DFT results

According to DFT (r2SCAN), As1 In1 Pd6 (P4/mmm, no. 123) has a L* value of 85, a CIELAB a* of 0.00, a CIELAB b* of 0.00 and a CIELAB chroma C* of 0.00.

At the DFT (r2SCAN) level, Al1 Fe8 Nb3 (P3m1, no. 156) shows a shortest Fe–Fe distance of 2.38 angstrom, a Nb–Fe nearest-neighbor distance of 2.78 angstrom and a Fe–Al nearest-neighbor distance of 2.80 angstrom.

At the DFT (LDA) level, Cr1 Pt3 (Pmmn, no. 59) (remark: not the ground state) shows an average DOS within approximately ±0.2 eV of the Fermi level of 1.351 states/eV per atom, a spin polarisation near the Fermi level of 51.74 % and a maximum atom-resolved spin moment of 1.753 μ_B. As measured, Cr1 Pt3 (Pm-3m) has an ordered moment of 2.22 μB (for Cr, 300 K, ordered alloy).

According to the study of adsorption in HSE06 (starting from r2SCAN's structures), a (001)-oriented Li1 N3 Zr2 surface (Cmcm, no. 63) (remark: at this coverage) has an adsorption energy E_ads of H at the HSE06 level of -0.25 eV.

According to DFT (r2SCAN), O1 Sc1 Se1 (P-1, no. 2) has a mean atomic volume of 17 Å³ per atom.

According to r2SCAN with HSE06 band edges, the Ag_{Ga} defect in chalcopyrite silver gallium sulfide (I-42d, no. 122) (defect formation energy minimized over growth conditions) has an E_form at the VBM (q = -2) of 3.46 eV.

At the r2SCANh level, rubidium trimolybdate (C2/c, no. 15) shows a computed energy gap of 4.7 eV.

According to DFT (r2SCAN), LaIr2Zn5 (Immm) has a principal EFG component Vzz at the La site of 14.7 ×10²¹ V/m², an asymmetry parameter η of the La EFG tensor of 0.49, a magnitude of the La quadrupole coupling constant of 73.0 MHz and a highest nuclear quadrupole resonance frequency of lanthanum of 15.3 MHz.

According to DFT (r2SCAN), Ga1 Lu3 N1 (Pm-3m, no. 221) has a heat of formation of -1.1 eV per atom.

At the r2SCAN+rVV10 with HSE06 band edges level, P-3m1 Sb2Te(0001) on Pnma Ca3SiO(110) (remark: this method failed a lab check: a barrier's change between two metals on one substrate) shows an electron Schottky barrier of 0.92 eV and a hole Schottky barrier of -0.37 eV.

According to HSE06 + spin-orbit coupling, Cu3PO4 (I-42m) has an intrinsic σ/τ along the a axis at 900 K of 0.0063 ×10¹⁸ per Ω m s and an intrinsic c-axis conductivity per unit relaxation time (σc/τ) at T = 900 K of 0.0056 ×10¹⁸ per Ω m s.

According to r2SCAN with HSE06 band edges, the Si_{Al} defect in double perovskite strontium aluminum niobate (defect formation energy minimized over growth conditions) (remark: further charges may be stable) has an E_form (EF at midgap) of -0.46 eV.

At the HSE06 on a learned potential's paths level, F vacancy diffusion in F6 Ni1 Pd1 (R-3, no. 148) (ion charge: -1, path: the easiest) shows a migration energy of 1.08 eV.

At the HISS level, C4 Mo3 N2 Ti3 (P4mm, no. 99) shows a mean atomic volume of 10 Å³ per atom.

According to DFT (r2SCAN), TaFe3 (Cmcm) has a density of 11.18 g/cc, an energy relative to competing phases of 55 meV/atom, an energy of cohesion of 5.50 eV per atom and a DOS at the Fermi level of 0.50 per eV per atom.

According to DFT (r2SCAN), Ga2Te5 (I4/m) has a ⟨ε_static⟩ of 21.7, an average polar phonon energy of 19 meV and an average phonon energy of 14 meV.